formula  space group  case  theory  remark  result
Ba2CoTeO6  Fm-3m, No. 225  -  r²SCAN+U  -  average volume per atom 13.6 Å³ per atom
BaPt2SnBi  P21/m  -  r2SCAN meta-GGA  -  density ρ 11.22 g/cm³; signed distance to the hull of all other phases (positive above) -11 meV per atom; E_coh 4.58 eV/atom; electronic density of states at the Fermi level N(EF) 0.42 per eV per atom
film of orthorhombic Ag2BaSnSe4(010) on trigonal CaMg2Sb2(10-11)  -  -  r²SCAN+rVV10 with HSE06 band edges  -  valence-band offset (Ag2BaSnSe4 minus CaMg2Sb2) -0.980 eV; conduction-band offset (Ag2BaSnSe4 minus CaMg2Sb2) -1.28 eV
La2SnGe  P21/m  -  r2SCAN meta-GGA  -  Fermi-level DOS including spin-orbit effects 0.72 per eV per atom
amorphous As26Te40Se34  -  -  r²SCAN+rVV10  a learned potential made the glass; its conductivities tend to be high  Cahill-Watson-Pohl minimum thermal conductivity at T = 300 K 0.24 W/m·K; high-temperature k_min from the Cahill model 0.24 W/m·K; vL 2.14 km s⁻¹; transverse sound velocity vt 1.13 km s⁻¹
Mg2CdTeSe2  Cmc21, No. 36  electrons in the conduction band  r²SCAN with spin–orbit coupling  -  highest power factor normalised by the relaxation time at 300 K 1.8 ×10¹⁰ W/(m K² s); highest power factor normalised by the relaxation time at 600 K 4.8 ×10¹⁰ W/(m K² s); highest power factor normalised by the relaxation time at 900 K 8.5 ×10¹⁰ W/(m K² s)
Rh4Sb4SeS3  R3, No. 146  +3% biaxial strain parallel to (0001)  SevenNet-l3i5 (machine-learned potential)  -  average volume per atom 19.7 Å³ per atom
Y2Ru  Pnma, No. 62  temperature: melting, phases: both  ab initio molecular dynamics (r²SCAN, at a learned potential's melting point)  -  mean atomic volume of the crystal at the computed melting point from first-principles molecular dynamics 25.04 Å³ per atom
Sr2Ca(BO3)2  C2/m, No. 12  -  r²SCAN shifted to the HSE06 gap  -  589 nm refractive index for polarization 9° off the c-axis 1.69; nb(589 nm) 1.74; refractive index at 589 nm for light polarized almost perpendicular to the bc plane 1.76
La2Pt4CuSi3  P-4m2, No. 115  (112) slab, top layer PtSi, then La2Pt2CuSi  r2SCAN meta-GGA  -  outward displacement of the outermost Pt atoms relative to the slab centre -0.33 angstrom; outward displacement of the outermost Si atoms relative to the slab centre -0.26 angstrom
Sc2Ni2Ge  Immm, No. 71  -  r2SCAN meta-GGA  -  electronic DOS at the Fermi energy 0.70 per eV per atom
Sc12AlSn3  P4/mmm  -  r2SCAN meta-GGA  -  heat of formation -0.40 eV/atom
ZrPtRuZn  F-43m, No. 216  -  DFT (PBEsol)  -  average volume per atom 15.5 Å³ per atom
Ba2MnNbO6  I4/mmm, No. 139  -  r²SCAN+U shifted to the HSE06 gap  -  computed absorption onset relative to the band gap 0.45 eV; absorption threshold for vertical transitions at α = 10 μm⁻¹ 4.57 eV; direct absorption coefficient at 589 nm 0.00 per μm; η_max of an ideal 0.5 μm thick solar cell (direct transitions only) 4.7 %
film of cubic YN(100) on tetragonal CaHI(001)  -  -  r²SCAN+rVV10 with HSE06 band edges  -  valence-band offset (YN minus CaHI) 2.33 eV; conduction-band offset (YN minus CaHI) -0.52 eV
Bi3AsTe3  P21/m, No. 11  -  r²SCAN+rVV10  -  E_hull 73 meV per atom; E_coh 2.73 eV/atom; density ρ 7.70 g/cm³; heat of formation with spin-orbit effects included -0.060 eV/atom
BaCoGa6  P4/mmm, No. 123  Ru_{Co} defect, 1 in every 4 substituted  r2SCAN meta-GGA  doubtful: two programs disagree under PBEsol  unit-cell parameter c 8.227 angstrom
ZnFeIrO6  P-31c, No. 163  -  r²SCAN+U  -  Vzz(Zn) -4.01 ×10²¹ V/m²; (Vxx − Vyy)/Vzz at the Zn site 0.49; absolute value of the nuclear quadrupole coupling constant of zinc 11.8 MHz; highest nuclear quadrupole resonance frequency of zinc 3.40 MHz; Vzz(Fe) 1.07 ×10²¹ V/m²
Co2Ti10N5I3  P-4m2  wavelength: 555, thickness: 200  r2SCAN meta-GGA  -  colour coordinate b* 4; CIELAB chroma 9; planar-surface αs 53 %; daylight transmittance at a film thickness of 200 nm 0.00 %; photon-energy span of the hyperbolic band 0.00 eV; ΔR between polarizations at 555 nm 4 points
CdCr2SeS3  Imm2, No. 44  -  r2SCAN meta-GGA  -  Curie temperature 129 K; magnetic transition temperature from mean-field theory (MFT) 255 K; ΘCW 254 K; width of the magnon spectrum 69 meV; spin-wave stiffness constant D 46 meV Å²; micromagnetic exchange stiffness 0.79 pJ/m
NbSiO4  Pmmn  (001) surface  r2SCAN meta-GGA  may be polar  surface formation energy 1.07 J/m^2
Mn4Ir2Ga2C  P4/mmm, No. 123  -  r2SCAN meta-GGA  -  magnetic moment per atom 0.00 μB per atom
BaCuSi2P3  P21/m, No. 11  -  r2SCAN meta-GGA  -  n-type DOS effective mass 0.56 m₀; effective conduction band density of states (300 K) 1e+19 cm⁻³; splitting between the lowest and second-lowest conduction bands 0.52 eV; valence-band hole effective mass 0.60 m₀; density-of-states mass md* for holes 0.79 m₀; NV (300 K) 1.8e+19 cm⁻³
LuTiSi  P4/nmm, No. 129  -  r2SCAN meta-GGA  metallic, and in good metals electrons carry most of the heat  carrier thermal conductivity at 300 K according to the Wiedemann–Franz law 16 W/m·K; bulk-to-shear modulus ratio 1.60; longitudinal sound velocity 5.11 km s⁻¹; shear-wave speed cs 2.98 km s⁻¹; average elastic wave velocity vm 3.31 km s⁻¹; θD 367 K; lower limit of lattice thermal conductivity 0.85 W/m·K
silicon lanthanum aluminum oxynitride glass (La/(Si+La+Al) = 0.18, Al/(Si+La+Al) = 0.06, N/(N+O) = 0.59)  -  -  r²SCAN+rVV10  a learned potential made the glass  density ρ 3.663 g/cm³; Young's modulus 132.981 GPa; average coordination number of the cations 4.528; bond length averaged over all bonds 1.951 angstrom; formation energy per atom -1.967 eV/atom
MgCo5Al4  P4/mmm, No. 123  -  r2SCAN meta-GGA  -  Vzz(Mg) 0.06 ×10²¹ V/m²; (Vxx − Vyy)/Vzz at the Mg site 0.11; absolute value of the nuclear quadrupole coupling constant of magnesium 0.304 MHz; highest nuclear quadrupole resonance frequency of magnesium 0.091 MHz
NbBeBi  Cmcm, No. 63  -  r²SCAN+rVV10  -  perceptual lightness L* 75; CIE 1976 a* coordinate 0.00; CIE 1976 b* coordinate -1; CIELAB chroma C* 1
tetragonal WO3  P4/ncc  O vacancy, site 4c at 0.25 0.25 0.5  HSE06 hybrid DFT  further charges may be stable; The perfect crystal gains by a distortion that a defect or a carrier set off in the larger supercell, so it is probably unstable at 0 K, and these numbers are for the undistorted form  (2+/+) double donor level above the valence band 2.24 eV; (2+/+) double donor level below the conduction band 0.00 eV; (+/0) donor level above the valence band 2.24 eV; (+/0) donor level below the conduction band 0.00 eV
Sr3GaP3  Cmce, No. 64  -  r²SCAN+rVV10  -  pressure coefficient of the band gap dE_g/dP -23.8 meV/GPa; computed dE_g/d ln V 1.26 eV; computed hydrostatic deformation potential of the lowest direct gap (dE/d ln V) 1.26 eV; bulk modulus of elasticity 53.1 GPa
CsCu3TiSe4  P21/m  -  r²SCAN+rVV10  -  nearest-neighbour Ti–Se distance 2.34 angstrom; nearest-neighbour Cu–Se distance 2.41 angstrom; nearest-neighbour Cs–Se distance 3.59 angstrom
La2Rh6B  Fm-3m, No. 225  (111) slab, top layer LaRh3, then B  r2SCAN meta-GGA  -  isotropic surface stress f (tensile positive) 2.5 N/m
RbMgBiCl6  P312  -  DFT-LDA  -  electron effective mass 1.10 m₀